Calculated properties

Pt<sub>2</sub>CuAg in No. 166, (0001) slab, sites: 1 by RPA, on RPBE's structures => adsorption energy of O in the RPA 1.38 eV, adsorption energy of OH in the RPA 0.79 eV, adsorption energy of O less that of OH in the RPA 0.59 eV